Q: What does LDA give for rhombohedral AsCNaO (space group R3m)?
A: The E_f is -0.33 eV per atom.